formula; symmetry; method; cell volume per atom [Å3/atom]
Cs2RhBr2F4; I4/mmm; r²SCAN+rVV10; 23.3